{"compound": "tetragonal Be₂GeSiN₄", "space_group": "I-4, no. 82", "system": "electron transport", "method": "HSE06 with spin–orbit coupling", "Seebeck coefficient S at T = 900 K and doping concentration 1e+18 cm⁻³ [μV K⁻¹]": -599, "Seebeck coefficient S at T = 900 K and doping concentration 1e+19 cm⁻³ [μV K⁻¹]": -402, "Seebeck coefficient S at T = 900 K and doping concentration 1e+20 cm⁻³ [μV K⁻¹]": -215, "Seebeck coefficient S at T = 900 K and doping concentration 1e+21 cm⁻³ [μV K⁻¹]": -73}
{"compound": "Ga4GeSb2Te", "space_group": "I-42m", "system": "electrons", "method": "HSE06 with spin–orbit coupling", "Seebeck coefficient S at T = 900 K and doping concentration 1e+18 cm⁻³ [μV K⁻¹]": -470, "Seebeck coefficient S at T = 900 K and doping concentration 1e+19 cm⁻³ [μV K⁻¹]": -320, "Seebeck coefficient S at T = 900 K and doping concentration 1e+20 cm⁻³ [μV K⁻¹]": -162}
{"compound": "BaMg2(PO4)2", "space_group": "R-3", "system": "holes", "method": "HSE06 with spin–orbit coupling", "Seebeck coefficient S at T = 900 K and doping concentration 1e+18 cm⁻³ [μV K⁻¹]": 840, "Seebeck coefficient S at T = 900 K and doping concentration 1e+19 cm⁻³ [μV K⁻¹]": 641, "Seebeck coefficient S at T = 900 K and doping concentration 1e+20 cm⁻³ [μV K⁻¹]": 443, "Seebeck coefficient S at T = 900 K and doping concentration 1e+21 cm⁻³ [μV K⁻¹]": 246}
{"compound": "trigonal Ag₂Sc₂HfS₆", "space_group": "P-31m, no. 162", "system": "mobile holes (h⁺)", "method": "r2SCAN with spin–orbit coupling", "remark": "The undoped crystal's own electrons and holes change the coefficient by 10 μV/K or more up to 10¹⁸ per cm³ at 900 K, and the second set's often at heavier doping and lower temperature too. Those values hang on the gap, and on giving electrons and holes the same relaxation time. r2SCAN usually makes a gap too narrow. HSE06 gives these bands a gap of 1.82 eV", "Seebeck coefficient S at T = 900 K and doping concentration 1e+18 cm⁻³ [μV K⁻¹]": 711, "Seebeck coefficient S at T = 900 K and doping concentration 1e+19 cm⁻³ [μV K⁻¹]": 537, "Seebeck coefficient S at T = 900 K and doping concentration 1e+20 cm⁻³ [μV K⁻¹]": 339, "Seebeck coefficient S at T = 900 K and doping concentration 1e+21 cm⁻³ [μV K⁻¹]": 147}
{"compound": "CuScHfSe4", "space_group": "Imma", "system": "electrons", "method": "HSE06 with spin–orbit coupling", "Seebeck coefficient S at T = 900 K and doping concentration 1e+18 cm⁻³ [μV K⁻¹]": -128, "Seebeck coefficient S at T = 900 K and doping concentration 1e+19 cm⁻³ [μV K⁻¹]": -274, "Seebeck coefficient S at T = 900 K and doping concentration 1e+20 cm⁻³ [μV K⁻¹]": -144}
{"compound": "monoclinic Mg₆Se₅S", "space_group": "C2/m, no. 12", "system": "mobile holes (h⁺)", "method": "HSE06 with spin–orbit coupling", "Seebeck coefficient S at T = 900 K and doping concentration 1e+18 cm⁻³ [μV K⁻¹]": 728, "Seebeck coefficient S at T = 900 K and doping concentration 1e+19 cm⁻³ [μV K⁻¹]": 530, "Seebeck coefficient S at T = 900 K and doping concentration 1e+20 cm⁻³ [μV K⁻¹]": 335, "Seebeck coefficient S at T = 900 K and doping concentration 1e+21 cm⁻³ [μV K⁻¹]": 155}
{"compound": "Sn2SeS3", "space_group": "Cm", "system": "holes", "method": "r2SCAN with spin–orbit coupling", "remark": "The undoped crystal's own electrons and holes change the coefficient by 10 μV/K or more up to 10¹⁸ per cm³ at 900 K, and the second set's often at heavier doping and lower temperature too. Those values hang on the gap, and on giving electrons and holes the same relaxation time. r2SCAN usually makes a gap too narrow. HSE06 gives these bands a gap of 1.79 eV", "Seebeck coefficient S at T = 900 K and doping concentration 1e+18 cm⁻³ [μV K⁻¹]": 751, "Seebeck coefficient S at T = 900 K and doping concentration 1e+19 cm⁻³ [μV K⁻¹]": 584, "Seebeck coefficient S at T = 900 K and doping concentration 1e+20 cm⁻³ [μV K⁻¹]": 387, "Seebeck coefficient S at T = 900 K and doping concentration 1e+21 cm⁻³ [μV K⁻¹]": 200}
{"compound": "monoclinic Mg₂CdSe₃", "space_group": "Cc, no. 9", "system": "mobile holes (h⁺)", "method": "HSE06 with spin–orbit coupling", "Seebeck coefficient S at T = 900 K and doping concentration 1e+18 cm⁻³ [μV K⁻¹]": 724, "Seebeck coefficient S at T = 900 K and doping concentration 1e+19 cm⁻³ [μV K⁻¹]": 525, "Seebeck coefficient S at T = 900 K and doping concentration 1e+20 cm⁻³ [μV K⁻¹]": 329, "Seebeck coefficient S at T = 900 K and doping concentration 1e+21 cm⁻³ [μV K⁻¹]": 148}
{"compound": "BaSr3Ca2Mo2O12", "space_group": "R3m", "system": "holes", "method": "r2SCAN with spin–orbit coupling", "Seebeck coefficient S at T = 900 K and doping concentration 1e+18 cm⁻³ [μV K⁻¹]": 842, "Seebeck coefficient S at T = 900 K and doping concentration 1e+19 cm⁻³ [μV K⁻¹]": 643, "Seebeck coefficient S at T = 900 K and doping concentration 1e+20 cm⁻³ [μV K⁻¹]": 445, "Seebeck coefficient S at T = 900 K and doping concentration 1e+21 cm⁻³ [μV K⁻¹]": 247}
{"compound": "orthorhombic CaZnO₂", "space_group": "Pnma, no. 62", "system": "mobile holes (h⁺)", "method": "r2SCAN with spin–orbit coupling", "Seebeck coefficient S at T = 900 K and doping concentration 1e+18 cm⁻³ [μV K⁻¹]": 808, "Seebeck coefficient S at T = 900 K and doping concentration 1e+19 cm⁻³ [μV K⁻¹]": 609, "Seebeck coefficient S at T = 900 K and doping concentration 1e+20 cm⁻³ [μV K⁻¹]": 411, "Seebeck coefficient S at T = 900 K and doping concentration 1e+21 cm⁻³ [μV K⁻¹]": 214}
{"compound": "monoclinic Bi₅CuS₈", "space_group": "C2, no. 5", "system": "mobile holes (h⁺)", "method": "r2SCAN with spin–orbit coupling", "remark": "The undoped crystal's own electrons and holes change the coefficient by 10 μV/K or more up to 10²⁰ per cm³ at 300 K, up to 10²⁰ at 600 K and up to 10²¹ at 900 K, and the second set's often at heavier doping and lower temperature too. Those values, of which some even have their sign reversed, hang on the overlap, and on giving electrons and holes the same relaxation time. r2SCAN can close a real gap. HSE06 gives these bands a gap of 0.32 eV", "Seebeck coefficient S at T = 900 K and doping concentration 1e+18 cm⁻³ [μV K⁻¹]": -22, "Seebeck coefficient S at T = 900 K and doping concentration 1e+19 cm⁻³ [μV K⁻¹]": -18, "Seebeck coefficient S at T = 900 K and doping concentration 1e+20 cm⁻³ [μV K⁻¹]": 31, "Seebeck coefficient S at T = 900 K and doping concentration 1e+21 cm⁻³ [μV K⁻¹]": 88}
{"compound": "cubic K₂LiAlF₆", "system": "mobile holes (h⁺)", "method": "r2SCAN with spin–orbit coupling", "Seebeck coefficient S at T = 900 K and doping concentration 1e+18 cm⁻³ [μV K⁻¹]": 898, "Seebeck coefficient S at T = 900 K and doping concentration 1e+19 cm⁻³ [μV K⁻¹]": 700, "Seebeck coefficient S at T = 900 K and doping concentration 1e+20 cm⁻³ [μV K⁻¹]": 501, "Seebeck coefficient S at T = 900 K and doping concentration 1e+21 cm⁻³ [μV K⁻¹]": 302}